Computed values

We ran r2SCAN+rVV10 on Ca2NiSi (R3m) and found that its number of electrons in occupied 3d states per Ni atom is 9.0, its nickel 3d band centre (filled states only, Fermi level at zero) is -1.97 eV, its number of electrons in occupied 3p states per Si atom is 3.8 and its silicon 3p band centre (filled states only, Fermi level at zero) is -2.56 eV.
When tetragonal Ca3AgGa2 intermetallic (P4/mmm) is calculated with DFT (r2SCAN), the number of electrons in occupied 4d states per Ag atom is 9.9, the silver 4d band centre (filled states only, Fermi level at zero) is -4.90 eV, the number of electrons in occupied 4s states per Ga atom is 1.6, the gallium 4s band centre (filled states only, Fermi level at zero) is -5.84 eV, the number of electrons in occupied 4p states per Ga atom is 2.8 and the gallium 4p band centre (filled states only, Fermi level at zero) is -1.46 eV.
We ran DFT (r2SCAN) on tetragonal GePt5Si (P4/mmm) and found that its number of electrons in occupied 3p states per Si atom is 2.9 and its silicon 3p band centre (filled states only, Fermi level at zero) is -5.29 eV.
We ran r2SCAN+rVV10 on triclinic C15H15N3O5S (P-1) and found that its number of electrons in occupied 2p states per C atom is 2.7, its occupied C 2p band center relative to the valence band maximum is -4.80 eV, its number of electrons in occupied 1s states per H atom is 0.7, its occupied H 1s band center relative to the valence band maximum is -6.03 eV, its number of electrons in occupied 2p states per O atom is 4.7 and its occupied O 2p band center relative to the valence band maximum is -3.40 eV.
When cubic radium chromium protactinium oxide Ra2CrPaO6 (Fm-3m) is calculated with r2SCAN+U, the number of electrons in occupied 2p states per O atom is 4.9 and the occupied O 2p band center relative to the valence band maximum is -2.45 eV.
We ran r2SCAN+rVV10 on triclinic C14H10N2O (P-1) and found that its number of electrons in occupied 2p states per C atom is 2.8, its occupied C 2p band center relative to the valence band maximum is -4.90 eV, its number of electrons in occupied 1s states per H atom is 0.7, its occupied H 1s band center relative to the valence band maximum is -5.95 eV, its number of electrons in occupied 2p states per O atom is 4.7 and its occupied O 2p band center relative to the valence band maximum is -3.02 eV.
When hexagonal magnesium gallium silicide Mg14GaSi (P-6m2) is calculated with DFT (r2SCAN), the number of electrons in occupied 4s states per Ga atom is 1.8, the gallium 4s band centre (filled states only, Fermi level at zero) is -6.05 eV, the number of electrons in occupied 4p states per Ga atom is 3.5, the gallium 4p band centre (filled states only, Fermi level at zero) is -2.66 eV, the number of electrons in occupied 3p states per Si atom is 4.0 and the silicon 3p band centre (filled states only, Fermi level at zero) is -2.78 eV.
When triclinic C18H9F4N3O4 (P-1) is calculated with r2SCAN+rVV10, the number of electrons in occupied 2p states per C atom is 2.6, the occupied C 2p band center relative to the valence band maximum is -4.88 eV, the number of electrons in occupied 1s states per H atom is 0.7, the occupied H 1s band center relative to the valence band maximum is -5.50 eV, the number of electrons in occupied 2p states per O atom is 4.5 and the occupied O 2p band center relative to the valence band maximum is -3.61 eV.
When monoclinic CrMn2O12P3 (C2/c) is calculated with r2SCAN+U, the number of electrons in occupied 2p states per O atom is 5.1 and the occupied O 2p band center relative to the valence band maximum is -3.94 eV.
When monoclinic Ce2Pd4In5 intermetallic (P21/m) is calculated with DFT (r2SCAN), the number of electrons in occupied 5s states per In atom is 1.1, the indium 5s band centre (filled states only, Fermi level at zero) is -6.17 eV, the number of electrons in occupied 5p states per In atom is 2.1 and the indium 5p band centre (filled states only, Fermi level at zero) is -3.04 eV.
When monoclinic CdF2H6N2 (C2/m) is calculated with r2SCAN+rVV10, the number of electrons in occupied 4d states per Cd atom is 10, the occupied Cd 4d band center relative to the valence band maximum is -5.71 eV, the number of electrons in occupied 2p states per N atom is 4.4, the occupied N 2p band center relative to the valence band maximum is -4.61 eV, the number of electrons in occupied 1s states per H atom is 0.4 and the occupied H 1s band center relative to the valence band maximum is -6.02 eV.
When monoclinic Ca2AgGa2 intermetallic (C2/m) is calculated with DFT (r2SCAN), the number of electrons in occupied 4d states per Ag atom is 9.8, the silver 4d band centre (filled states only, Fermi level at zero) is -5.16 eV, the number of electrons in occupied 4s states per Ga atom is 1.4, the gallium 4s band centre (filled states only, Fermi level at zero) is -6.12 eV, the number of electrons in occupied 4p states per Ga atom is 2.9 and the gallium 4p band centre (filled states only, Fermi level at zero) is -1.82 eV.
When tetragonal ScRh4PdGa2 intermetallic (P4/mmm) is calculated with DFT (r2SCAN), the number of electrons in occupied 4s states per Ga atom is 1.2, the gallium 4s band centre (filled states only, Fermi level at zero) is -6.97 eV, the number of electrons in occupied 4p states per Ga atom is 2.2 and the gallium 4p band centre (filled states only, Fermi level at zero) is -3.62 eV.
We ran r2SCAN+rVV10 on Bi3As (R3m) and found that its number of electrons in occupied 4p states per As atom is 3.5 and its arsenic 4p band centre (filled states only, Fermi level at zero) is -2.91 eV.
We ran DFT (r2SCAN) on ZrRuPt2 (P4/mmm) and found that its number of electrons in occupied 4d states per Zr atom is 3.0, its zirconium 4d band centre (filled states only, Fermi level at zero) is -3.17 eV, its number of electrons in occupied 4d states per Ru atom is 7.4, its ruthenium 4d band centre (filled states only, Fermi level at zero) is -2.10 eV, its number of electrons in occupied 5d states per Pt atom is 8.8 and its platinum 5d band centre (filled states only, Fermi level at zero) is -3.90 eV.
We ran DFT (r2SCAN) on Zr12PdZn3 (P4/mmm) and found that its number of electrons in occupied 4d states per Zr atom is 3.2, its zirconium 4d band centre (filled states only, Fermi level at zero) is -1.32 eV, its number of electrons in occupied 4d states per Pd atom is 9.2, its palladium 4d band centre (filled states only, Fermi level at zero) is -3.21 eV, its number of electrons in occupied 3d states per Zn atom is 9.9 and its zinc 3d band centre (filled states only, Fermi level at zero) is -6.71 eV.
When rock-salt indium monophosphide is calculated with DFT (r2SCAN), the number of electrons in occupied 5s states per In atom is 1.1, the indium 5s band centre (filled states only, Fermi level at zero) is -5.36 eV, the number of electrons in occupied 5p states per In atom is 1.6, the number of electrons in occupied 3p states per P atom is 3.8 and the phosphorus 3p band centre (filled states only, Fermi level at zero) is -2.63 eV.
We ran r2SCAN+U on Li3MnCl6 (P21/c) and found that its number of electrons in occupied 3d states per Mn atom is 5.0, its occupied Mn 3d band center relative to the valence band maximum is -3.54 eV, its number of electrons in occupied 3p states per Cl atom is 5.6 and its occupied Cl 3p band center relative to the valence band maximum is -1.74 eV.
When monoclinic O6Pb2SbTm (C2/c) is calculated with DFT (r2SCAN), the number of electrons in occupied 6s states per Pb atom is 1.8, the occupied Pb 6s band center relative to the valence band maximum is -5.48 eV, the number of electrons in occupied 6p states per Pb atom is 0.9, the occupied Pb 6p band center relative to the valence band maximum is -2.82 eV, the number of electrons in occupied 5d states per Tm atom is 1.3 and the occupied Tm 5d band center relative to the valence band maximum is -3.53 eV.
We ran DFT (r2SCAN) on tetragonal Pt7InSn2Bi2 intermetallic (I4/mmm) and found that its number of electrons in occupied 5d states per Pt atom is 9.0, its platinum 5d band centre (filled states only, Fermi level at zero) is -3.06 eV, its number of electrons in occupied 5s states per In atom is 1.1, its indium 5s band centre (filled states only, Fermi level at zero) is -6.55 eV, its number of electrons in occupied 5p states per In atom is 2.1 and its indium 5p band centre (filled states only, Fermi level at zero) is -4.39 eV.
We ran r2SCAN+rVV10 on triclinic C14H26CuO20S2 (P-1) and found that its number of electrons in occupied 3d states per Cu atom is 9.2, its occupied Cu 3d band center relative to the valence band maximum is -1.94 eV, its number of electrons in occupied 1s states per H atom is 0.4, its occupied H 1s band center relative to the valence band maximum is -7.18 eV, its number of electrons in occupied 2p states per C atom is 2.7 and its occupied C 2p band center relative to the valence band maximum is -5.16 eV.
We ran DFT (r2SCAN) on PtAl (C2/m) and found that its number of electrons in occupied 5d states per Pt atom is 9.1, its platinum 5d band centre (filled states only, Fermi level at zero) is -4.08 eV, its number of electrons in occupied 3p states per Al atom is 2.2 and its aluminum 3p band centre (filled states only, Fermi level at zero) is -4.70 eV.
We ran DFT (r2SCAN) on orthorhombic PtZnGa2 intermetallic (Cmcm) and found that its number of electrons in occupied 5d states per Pt atom is 9.0, its platinum 5d band centre (filled states only, Fermi level at zero) is -4.14 eV, its number of electrons in occupied 3d states per Zn atom is 10, its zinc 3d band centre (filled states only, Fermi level at zero) is -7.53 eV, its number of electrons in occupied 4s states per Ga atom is 1.2 and its gallium 4s band centre (filled states only, Fermi level at zero) is -6.71 eV.
When monoclinic Ca6LaZn2 intermetallic (C2/m) is calculated with DFT (r2SCAN), the number of electrons in occupied 5d states per La atom is 2.8, the lanthanum 5d band centre (filled states only, Fermi level at zero) is -1.02 eV, the number of electrons in occupied 4f states per La atom is 0.1, the lanthanum 4f band centre (filled states only, Fermi level at zero) is -0.58 eV, the number of electrons in occupied 3d states per Zn atom is 10 and the zinc 3d band centre (filled states only, Fermi level at zero) is -7.08 eV.